{"compound": "monoclinic Ba6PdN", "space_group": "C2/m, no. 12", "method": "r2SCAN+rVV10", "cell volume [Å³]": 721.6, "number of atoms in the cell": 16}
{"compound": "monoclinic Y2ZrN3", "space_group": "C2/m, no. 12", "method": "HSE06", "cell volume [Å³]": 161.4, "number of atoms in the cell": 12}
{"compound": "rhombohedral SrHfAs2", "space_group": "R-3m, no. 166", "method": "r²SCAN", "cell volume (hexagonal axes, 12 atoms) [Å³]": 295.6}
{"compound": "Cd3HgSe4", "space_group": "Pmm2", "method": "Stillinger-Weber (force field)", "cell volume [Å³]": 222.4, "number of formula units Z": 1, "volume per atom [Å³]": 27.80}
{"compound": "tetragonal Li2PbGeSe4", "space_group": "I-42m, no. 121", "method": "PBEsol", "cell volume [Å³]": 371.5, "number of formula units Z": 2}
{"compound": "monoclinic Ta2Se3", "space_group": "P2_1/m, no. 11", "method": "PBEsol", "cell volume (10 atoms) [Å³]": 193.6}
{"compound": "monoclinic TiSn3Se8", "space_group": "P2/m, no. 10", "method": "r2SCAN+D3(BJ)", "cell volume [Å³]": 303.3, "number of formula units Z": 1}
{"compound": "orthorhombic LaN", "space_group": "Imm2, no. 44", "method": "r2SCANh", "cell volume (4 atoms) [Å³]": 74.92, "volume per atom [Å³]": 18.73}
{"compound": "monoclinic Zn2SnTe3Se", "space_group": "Cm, no. 8", "method": "PET-MAD-S 1.6 (machine-learned potential)", "cell volume [Å³]": 428.6, "number of atoms in the cell": 14}
{"compound": "monoclinic CaGaAlSe2S2", "space_group": "P2_1, no. 4", "method": "r2SCAN+rVV10", "cell volume (Z = 2) [Å³]": 338.6}
{"compound": "hexagonal La2Pd2SbAs", "space_group": "P-6m2, no. 187", "method": "r²SCAN", "cell volume [Å³]": 144.3, "number of formula units Z": 1}
{"compound": "orthorhombic ordered GaP0.75As0.25", "space_group": "Pmm2, no. 25", "method": "GFN1-xTB (tight binding)", "cell volume (8 atoms) [Å³]": 182.6}
{"compound": "monoclinic KTe4", "space_group": "P2_1/c, no. 14", "method": "r2SCAN+rVV10", "cell volume (Z = 4) [Å³]": 749.2}
{"compound": "Ta2OsIr2NiZn2", "space_group": "C2", "method": "PBEsol", "cell volume [Å³]": 686.5, "number of formula units Z": 6}
{"compound": "orthorhombic Ti3Mo3Al4", "space_group": "Amm2, no. 38", "method": "PBEsol", "cell volume [Å³]": 310.5, "number of formula units Z": 2, "volume per atom [Å³]": 15.53}
{"compound": "tetragonal MnNi4Si2Ge4", "space_group": "I-42m, no. 121", "method": "PBEsol", "cell volume (Z = 2) [Å³]": 310.3}
{"compound": "B2 MnZn", "space_group": "Pm-3m", "method": "r²SCAN", "cell volume [Å³]": 28.26, "number of formula units Z": 1, "volume per atom [Å³]": 14.13}
{"compound": "NbIr", "space_group": "P4/mmm", "method": "vdW-DF3-opt1", "cell volume [Å³]": 31.41, "number of formula units Z": 1, "volume per atom [Å³]": 15.70}
{"compound": "tetragonal ordered ScIn0.5Al0.5", "space_group": "P4/mmm, no. 123", "method": "HSE06", "cell volume [Å³]": 83.45, "number of atoms in the cell": 4}
{"compound": "rhombohedral Ga7AlP2As6", "space_group": "R3, no. 146", "method": "PBEsol", "cell volume (hexagonal axes) [Å³]": 969.8, "number of formula units Z": 3}
{"compound": "cubic SrYb3O4", "space_group": "Pm-3m, no. 221", "method": "r²SCAN", "cell volume [Å³]": 116.2, "number of formula units Z": 1}
{"compound": "tetragonal BaCo2O4", "space_group": "I-4, no. 82", "method": "r2SCAN+U", "cell volume (Z = 2) [Å³]": 227.5}
{"compound": "NaBiTeSe", "space_group": "R3m", "method": "r2SCAN+rVV10", "cell volume (hexagonal axes) [Å³]": 350.0, "number of formula units Z": 3, "volume per atom [Å³]": 29.17}
{"compound": "monoclinic Ga3CrTe6", "space_group": "Cm, no. 8", "method": "r2SCAN+rVV10", "cell volume [Å³]": 619.2, "number of atoms in the cell": 20}
{"compound": "triclinic Ni2WAl", "space_group": "P-1, no. 2", "method": "r²SCAN", "cell volume (80 atoms) [Å³]": 1004, "volume per atom [Å³]": 12.55}
{"compound": "chalcopyrite MgSiP2", "method": "HSE06", "cell volume (16 atoms) [Å³]": 331.8}
{"compound": "orthorhombic Sc11Pd4In9", "space_group": "Cmmm, no. 65", "method": "r²SCAN", "cell volume [Å³]": 1004, "number of atoms in the cell": 48}
{"compound": "alpha-MnSO4", "method": "HSE06+D3", "remark": "D3 may have made this false", "cell volume [Å³]": 284.2, "number of formula units Z": 4}
{"compound": "tetragonal Cs2SnPbCl6", "space_group": "P4/mmm, no. 123", "method": "PBEsol", "cell volume [Å³]": 344.7, "number of formula units Z": 1}
{"compound": "monoclinic Ag3In(PO4)2", "space_group": "C2/m, no. 12", "method": "r²SCAN", "cell volume [Å³]": 353.6, "number of formula units Z": 2, "volume per atom [Å³]": 12.63}
{"compound": "monoclinic PbSnSeS", "space_group": "C2/m, no. 12", "method": "HSE06", "cell volume [Å³]": 430.6, "number of formula units Z": 4}
{"compound": "hcp Zn", "method": "r²SCAN", "cell volume (2 atoms) [Å³]": 28.23, "volume per atom [Å³]": 14.12}